First-principles data

compound	symmetry	system	theory	remark	result
orthorhombic potassium thallium telluride (K2TlTe2)	No. 72	-	r2SCAN+rVV10	-	field gradient Vzz (K) -0.77 ×10²¹ V/m²; field gradient's asymmetry (K) 0.74; quadrupole coupling size (K) 1.12 MHz; highest NQR line (K) 0.608 MHz; field gradient Vzz (Tl) -1.61 ×10²¹ V/m²; field gradient's asymmetry (Tl) 0.27
hexagonal intermetallic SrMgAg	No. 189	-	r2SCAN meta-GGA	-	interband ε2 (0.5 eV) 88; interband ε2 (0.75 eV) 46; interband ε2 (1 eV) 26; interband ε2 (1.25 eV) 20; interband ε2 (1.5 eV) 14; interband ε2 (2 eV) 7.3
orthorhombic Fe7C3	No. 62	-	BEEF-vdW	-	net magnetic moment 1.30 μB per atom
YbBi2O4Br	P4/mmm	at 600 K	r2SCAN meta-GGA	-	lattice thermal conductivity (a) 4.6 W/(m K); lattice thermal conductivity (b) 4.6 W/(m K); lattice thermal conductivity (c) 0.82 W/(m K)
triclinic C12H16F6N2O4V2	No. 2	-	r2SCAN+rVV10	-	mean Bader charge (N) -1.38 e; mean Bader charge (H) 0.32 e; mean Bader charge (V) 2.21 e; mean Bader charge (C) 0.16 e; mean Bader charge (O) -1.06 e; mean Bader charge (F) -0.75 e
trigonal Al4Ga4P5As3	No. 156	-	PET-OMat-S (machine-learned potential)	without LO-TO splitting	highest zone-center phonon frequency 440 cm⁻¹
orthorhombic potassium copper sulfide (KCuS)	No. 62	V_S, optimal growth conditions for forming the defect	r2SCAN+rVV10 with HSE06 band edges	further charges may be stable	formation energy with Fermi level in mid gap 2.53 eV
triclinic SnZnCuLiS2Se2	No. 1	-	MACE-MPA-0 (machine-learned potential)	-	formation energy -0.64 eV per atom